We ran GGA-PBE on SiGe2N4 (Imma) and found that its unit cell volume is 269.3 Å³ and its number of atoms in the cell is 28.

When PdRh2 (I4/mmm) is calculated with TM, the unit cell volume (Z = 2) is 84.42 Å³.

When Pd2Se3 (Cmcm) is calculated with rVV10, the unit cell volume (Z = 4) is 469.3 Å³.

When Ca2RuH4 (Cmcm) is calculated with r²SCANh, the unit cell volume is 366.5 Å³, the number of formula units Z is 4 and the volume per atom is 13.09 Å³.